Task: estimate the DFT-r2SCAN result for PtGeSe in Pca2₁ (at 600 K).
Answer: phonon thermal conductivity along the a axis 7.6 W/mK, b-axis lattice thermal conductivity 6.0 W/mK and c-axis lattice thermal conductivity 8.3 W/mK

Task: estimate the DFT-r2SCAN result for ordered ZnSe₀.₈S₀.₂ in P3m1 (at 300 K).
Answer: phonon thermal conductivity along the a axis 14 W/mK, b-axis lattice thermal conductivity 14 W/mK and c-axis lattice thermal conductivity 11 W/mK

Task: estimate the DFT-r2SCAN result for IrWO6 in P21/c (at 600 K) (remark: metallic, and in good metals electrons carry most of the heat; the lattice part leaves out scattering by electrons, so may be too high).
Answer: κL 6.9 W/mK, isotopically pure κph 6.9 W/mK, phonon thermal conductivity for a grain size of 100 nm 6.1 W/mK, thermal diffusivity α (lattice only) 2.3 mm²/s, constant-volume heat capacity 2.95 MJ/(m³ K) and specific-heat-weighted anharmonic phonon linewidth in percent of frequency 3.9

Task: estimate the r2SCAN+U result for yttrium vanadium oxide (YVO₃) in P6₃cm (at 600 K).
Answer: κL 5.4 W/mK, isotopically pure κph 5.5 W/mK, phonon thermal conductivity for a grain size of 100 nm 4.0 W/mK, thermal diffusivity α (lattice only) 1.8 mm²/s, constant-volume heat capacity 3.08 MJ/(m³ K) and specific-heat-weighted anharmonic phonon linewidth in percent of frequency 3.9

Task: estimate the r2SCAN+rVV10 result for potassium nickel vanadium sulfide (K₂NiVS₄) in Fddd (at 300 K).
Answer: phonon thermal conductivity along the a axis 1.8 W/mK, b-axis lattice thermal conductivity 0.71 W/mK and c-axis lattice thermal conductivity 0.50 W/mK

Task: estimate the r2SCAN+U result for scandium chromium vanadium oxide (Sc₂CrVO₆) in R3 (at 600 K).
Answer: phonon thermal conductivity along the a axis 6.9 W/mK, b-axis lattice thermal conductivity 6.9 W/mK and c-axis lattice thermal conductivity 6.1 W/mK

Q: What does r2SCAN+rVV10 give for GeS in P3m1 (at 600 K)?
A: The κL is 4.5 W/mK, the isotopically pure κph is 4.6 W/mK, the phonon thermal conductivity for a grain size of 100 nm is 3.5 W/mK, the thermal diffusivity α (lattice only) is 2.7 mm²/s, the constant-volume heat capacity is 1.71 MJ/(m³ K) and the specific-heat-weighted anharmonic phonon linewidth in percent of frequency is 3.7.

Task: estimate the r2SCAN+rVV10 result for GeAs2-type SiP₂ (at 600 K).
Answer: κL 16 W/mK, isotopically pure κph 16 W/mK, phonon thermal conductivity for a grain size of 100 nm 9.4 W/mK, thermal diffusivity α (lattice only) 8.2 mm²/s, constant-volume heat capacity 1.90 MJ/(m³ K) and specific-heat-weighted anharmonic phonon linewidth in percent of frequency 0.93

Q: What does r2SCAN+rVV10 give for magnesium telluride (MgTe) in Pmmn (at 300 K)?
A: The phonon thermal conductivity along the a axis is 4.2 W/mK, the b-axis lattice thermal conductivity is 2.1 W/mK and the c-axis lattice thermal conductivity is 1.0 W/mK.

Task: estimate the DFT-r2SCAN result for pyrite-type PtP₂ (at 600 K).
Answer: κL 29 W/mK, isotopically pure κph 29 W/mK, phonon thermal conductivity for a grain size of 100 nm 14 W/mK, thermal diffusivity α (lattice only) 11 mm²/s, constant-volume heat capacity 2.52 MJ/(m³ K) and specific-heat-weighted anharmonic phonon linewidth in percent of frequency 0.35

Q: What does DFT-r2SCAN give for LaBaON in Pca2₁ (at 300 K)?
A: The phonon thermal conductivity along the a axis is 4.8 W/mK, the b-axis lattice thermal conductivity is 3.5 W/mK and the c-axis lattice thermal conductivity is 8.6 W/mK.

Task: estimate the DFT-r2SCAN result for copper chromium selenide (Cu₃CrSe₄) in P4̄3m (at 300 K) (remark: metallic, and in good metals electrons carry most of the heat; the lattice part leaves out scattering by electrons, so may be too high).
Answer: κL 5.0 W/mK, isotopically pure κph 5.1 W/mK, phonon thermal conductivity for a grain size of 100 nm 2.5 W/mK, thermal diffusivity α (lattice only) 2.8 mm²/s, constant-volume heat capacity 1.78 MJ/(m³ K) and specific-heat-weighted anharmonic phonon linewidth in percent of frequency 2.1

Task: estimate the r2SCAN+U result for indium vanadium oxide (InV₂O₆) in P1̄ (at 600 K).
Answer: phonon thermal conductivity along the a axis 2.8 W/mK, b-axis lattice thermal conductivity 2.3 W/mK and c-axis lattice thermal conductivity 3.4 W/mK

Task: estimate the DFT-r2SCAN result for lanthanum copper hafnium nitride (LaCuHf₂N₄) in Cmcm (at 300 K).
Answer: phonon thermal conductivity along the a axis 7.5 W/mK, b-axis lattice thermal conductivity 4.8 W/mK and c-axis lattice thermal conductivity 3.6 W/mK

Q: What does DFT-r2SCAN give for potassium europium molybdenum oxide (KEuMo₂O₈) in P1̄ (at 600 K)?
A: The phonon thermal conductivity along the a axis is 1.2 W/mK, the b-axis lattice thermal conductivity is 1.2 W/mK and the c-axis lattice thermal conductivity is 0.86 W/mK.

Task: estimate the r2SCAN+U result for CrVP₂O₈F₂ in P1̄ (at 300 K).
Answer: phonon thermal conductivity along the a axis 9.8 W/mK, b-axis lattice thermal conductivity 7.8 W/mK and c-axis lattice thermal conductivity 11 W/mK

Task: estimate the DFT-r2SCAN result for sodium neptunium plutonium nitride (Na₂NpPuN₄) in P2/m (at 600 K).
Answer: phonon thermal conductivity along the a axis 1.6 W/mK, b-axis lattice thermal conductivity 4.1 W/mK and c-axis lattice thermal conductivity 3.6 W/mK

Q: What does DFT-r2SCAN give for clinohedrite (CaZnSiO₄·H₂O) (at 600 K)?
A: The phonon thermal conductivity along the a axis is 2.6 W/mK, the b-axis lattice thermal conductivity is 2.1 W/mK and the c-axis lattice thermal conductivity is 2.7 W/mK.

Task: estimate the r2SCAN+rVV10 result for calcium tin telluride (Ca₂SnTe₃) in Immm (at 300 K).
Answer: phonon thermal conductivity along the a axis 2.2 W/mK, b-axis lattice thermal conductivity 3.8 W/mK and c-axis lattice thermal conductivity 2.0 W/mK

Q: What does DFT-r2SCAN give for manganese vanadium sulfide (Mn₂VS₄) in P1̄ (at 300 K) (remark: metallic, and in good metals electrons carry most of the heat; the lattice part leaves out scattering by electrons, so may be too high)?
A: The phonon thermal conductivity along the a axis is 6.9 W/mK, the b-axis lattice thermal conductivity is 7.1 W/mK and the c-axis lattice thermal conductivity is 7.4 W/mK.

Q: What does DFT-r2SCAN give for PtCu₂Er₂Ba₃O₁₀ in C2/m (at 300 K)?
A: The κL is 3.9 W/mK, the isotopically pure κph is 3.9 W/mK, the phonon thermal conductivity for a grain size of 100 nm is 2.7 W/mK, the thermal diffusivity α (lattice only) is 1.6 mm²/s, the constant-volume heat capacity is 2.43 MJ/(m³ K) and the specific-heat-weighted anharmonic phonon linewidth in percent of frequency is 2.2.

Q: What does DFT-r2SCAN give for CaGeSeO6 in P312 (at 600 K)?
A: The phonon thermal conductivity along the a axis is 8.0 W/mK, the b-axis lattice thermal conductivity is 8.0 W/mK and the c-axis lattice thermal conductivity is 3.4 W/mK.

Q: What does r2SCAN+rVV10 give for α-La₂S₃ (at 600 K)?
A: The κL is 1.5 W/mK, the isotopically pure κph is 1.5 W/mK, the phonon thermal conductivity for a grain size of 100 nm is 1.3 W/mK, the thermal diffusivity α (lattice only) is 0.92 mm²/s, the constant-volume heat capacity is 1.63 MJ/(m³ K) and the specific-heat-weighted anharmonic phonon linewidth in percent of frequency is 3.9.

Task: estimate the r2SCAN+U result for CaNi₂O₅ in Pmmn (at 300 K).
Answer: κL 10 W/mK, isotopically pure κph 10 W/mK, phonon thermal conductivity for a grain size of 100 nm 5.9 W/mK, thermal diffusivity α (lattice only) 4.1 mm²/s, constant-volume heat capacity 2.44 MJ/(m³ K) and specific-heat-weighted anharmonic phonon linewidth in percent of frequency 1.9